{"compound": "Cu3InS6", "space_group": "Cmmm", "method": "MS-B86bl", "cell volume V (Z = 2) [Å³]": 370.3}
{"compound": "Zr3MoSi2", "space_group": "Fmm2", "method": "vdW-DF3-opt2", "unit cell volume [Å³]": 424.2, "number of atoms in the cell": 24}
{"compound": "Nb5Ni", "space_group": "No. 123", "method": "LDA", "unit cell volume [Å³]": 95.98, "number of formula units Z": 1}
{"compound": "ThS2Cl2", "space_group": "No. 12", "method": "HSE06+D3", "cell volume [Å³]": 538.2, "number of formula units Z": 4}
{"compound": "NbTiMo2", "space_group": "No. 65", "method": "PBEsol", "volume of the conventional unit cell [Å³]": 126.8, "number of atoms in the cell": 8}
{"compound": "Ti12Pb2TlSn", "space_group": "No. 187", "method": "PBEsol", "cell volume V [Å³]": 283.4, "number of formula units Z": 1}
{"compound": "UTaO5", "space_group": "P2221", "method": "r²SCAN+U", "cell volume [Å³]": 197.1, "number of atoms in the cell": 14}
{"compound": "Sr2GaSiN", "space_group": "P21/m", "method": "SOGGA11", "unit cell volume (Z = 2) [Å³]": 245.0}
{"compound": "La2NiGa6", "space_group": "No. 225", "method": "PBEsol", "volume of the unit cell [Å³]": 687.0, "number of atoms in the cell": 36}
{"compound": "BaScPd2Ga2", "space_group": "No. 164", "method": "PET-MAD-S 1.6 (machine-learned potential)", "cell volume V [Å³]": 132.3, "number of formula units Z": 1, "volume per atom [Å³]": 22.05}
{"compound": "BaAgCl6", "space_group": "No. 12", "method": "PBEsol", "conventional cell volume (Z = 2) [Å³]": 401.6}
{"compound": "CaMn2O4", "space_group": "No. 70", "method": "r²SCAN+U", "unit-cell volume (Z = 8) [Å³]": 661.4, "volume per atom [Å³]": 11.81}
{"compound": "CuMg3O4", "space_group": "No. 65", "method": "r²SCAN+U", "unit cell volume (16 atoms) [Å³]": 150.6}
{"compound": "CaAgTeCl", "space_group": "No. 12", "method": "r²SCAN+D3(BJ)", "volume of the unit cell (Z = 4) [Å³]": 418.2}
{"compound": "gamma titanium monoaluminide", "method": "LDA", "volume of the conventional unit cell [Å³]": 30.41, "number of atoms in the cell": 2}
{"compound": "BaMgTe2", "space_group": "No. 62", "method": "r²SCAN", "cell volume V [Å³]": 567.7, "number of atoms in the cell": 16, "volume per atom [Å³]": 35.48}
{"compound": "PbCdTeO6", "space_group": "P-31c", "method": "r²SCAN+rVV10", "unit cell volume [Å³]": 237.8, "number of formula units Z": 2}
{"compound": "CdZn4Si2O8(O2)", "space_group": "No. 20", "method": "r²SCAN", "unit cell volume [Å³]": 877.2, "number of atoms in the cell": 68}
{"compound": "Fr2K3H5", "space_group": "No. 12", "method": "r²SCAN+rVV10", "unit cell volume (20 atoms) [Å³]": 533.2, "volume per atom [Å³]": 26.66}
{"compound": "Cu7Mn2O8", "space_group": "No. 2", "method": "r²SCAN", "cell volume (17 atoms) [Å³]": 216.2}
{"compound": "BaAg2Zn2", "space_group": "No. 69", "method": "PBEsol", "cell volume [Å³]": 445.4, "number of atoms in the cell": 20, "volume per atom [Å³]": 22.27}
{"compound": "GaAl3As2Bi2", "space_group": "No. 156", "method": "PBEsol", "volume of the conventional unit cell [Å³]": 217.1, "number of formula units Z": 1}
{"compound": "CeLaH4", "space_group": "No. 166", "method": "PET-OMat-S (machine-learned potential)", "cell volume V (hexagonal axes) [Å³]": 258.3, "number of atoms in the cell": 18}
{"compound": "orthorhombic PdSn", "method": "r²SCAN", "unit cell volume [Å³]": 155.8, "number of formula units Z": 4}
{"compound": "Pd3Cd", "space_group": "No. 166", "method": "PET-MAD-S 1.6 (machine-learned potential)", "unit cell volume (hexagonal axes, Z = 3) [Å³]": 189.9}
{"compound": "Ca6Au2S", "space_group": "No. 14", "method": "r²SCAN", "volume of the conventional unit cell (Z = 2) [Å³]": 550.1}
{"compound": "NiP2Se7", "space_group": "No. 2", "method": "r²SCAN+rVV10", "cell volume [Å³]": 2095, "number of atoms in the cell": 80}
{"compound": "Sc2TaMn", "space_group": "No. 44", "method": "r²SCAN", "unit cell volume [Å³]": 147.8, "number of atoms in the cell": 8}
{"compound": "RuNiAl2", "space_group": "No. 225", "method": "PET-OMAD-S (machine-learned potential)", "volume of the conventional unit cell [Å³]": 198.5, "number of atoms in the cell": 16}
{"compound": "YMnAl", "space_group": "Imma", "method": "r²SCAN", "unit cell volume (12 atoms) [Å³]": 241.8}
{"compound": "WPt7", "space_group": "No. 225", "method": "r²SCAN", "cell volume V (32 atoms) [Å³]": 489.6, "volume per atom [Å³]": 15.30}
{"compound": "AgInS2", "space_group": "P3m1", "method": "LDA", "volume of the unit cell [Å³]": 94.33, "number of atoms in the cell": 4}